Computed values

* Na2Mo3S4 (sodium molybdenum sulfide) (#2): r2SCAN bulk modulus 53 GPa
* PbBi2Te4 on ZrNCl: HSE06 with r2SCAN's spin-orbit shift calculated lower sheet's gap 2.88 eV
* SrCaSn2P2 (P4mm): r2SCAN+rVV10 formation energy -0.87 eV per atom
* Ag4SCl2 (P21/m): r2SCAN+rVV10 energy above hull 74 meV/atom, cohesive energy 2.99 eV/atom, density 5.80 g/cm³
* CsPdCl3 (cesium palladium chloride) (#72), negative charge carriers (e⁻): HSE06+SOC highest power factor over relaxation time (300 K) 10 ×10¹⁰ W/(m K² s)
* 6H-SiC (P63mc), As on Si's site, site 2b at 1/3 2/3 0.83, in the growth that favours it most: r2SCAN with HSE06 band edges (remark: further charges may be stable) formation energy with Fermi level in mid gap 1.56 eV
* Pd4S (P-421c): PBEsol lowest optical phonon at the zone centre (negative if imaginary) 63.43 cm⁻¹
* La2Al2Se (lanthanum aluminum selenide) (#166): r2SCAN+rVV10 interband ε2 (3 eV) 7.7, interband ε2 (5 eV) 9.5
* AgCuAl2Se4 (silver copper aluminum selenide) (#121): r2SCAN lowest optical phonon at the zone centre (negative if imaginary) 55.36 cm⁻¹, mean lattice thermal conductivity at 300 K 2.477 W/(m K), lattice thermal conductivity across the c axis at 300 K 2.832 W/(m K), lattice thermal conductivity along the c axis at 300 K 1.767 W/(m K), mean lattice thermal conductivity at 300 K with a single isotope of each element 2.498 W/(m K)
* YPd6P4 (P-6m2): r2SCAN formation energy -0.66 eV per atom
* LiIrTeO6 (#163): HSE06 calculated least direct gap 0.96 eV
* Cs3Nd2ErSe6 (cesium neodymium erbium selenide) (#12): r2SCAN+rVV10 electron density of states mass 1.2 m_e, effective density of conduction states at 300 K 3.3e+19 per cm³, distance to the next conduction band 0.47 eV, hole mass 0.81 m_e, hole density of states mass 1.5 m_e, effective density of valence states at 300 K 4.6e+19 per cm³
* HgIn4Te2Se (#10), (10-1) slab, In termination above TeSe: r2SCAN+rVV10 work function 4.55 eV
* Cs3CrSe4 (Aem2): r2SCAN+rVV10 states at the Fermi level per eV per atom of its element (Cr 3d) 1.93, states at the Fermi level per eV per atom of its element (Se 4p) 0.67
* ZnGa2O4 (Imma), electrons: r2SCAN+SOC highest power factor over relaxation time (300 K) 2.1 ×10¹⁰ W/(m K² s), highest power factor over relaxation time (600 K) 5.8 ×10¹⁰ W/(m K² s), highest power factor over relaxation time (900 K) 10 ×10¹⁰ W/(m K² s)
* Hf-Zn-Ga compound Hf2ZnGa3 (#65): r2SCAN quadrupole coupling size (Zn) 13.5 MHz, highest NQR line (Zn) 4.03 MHz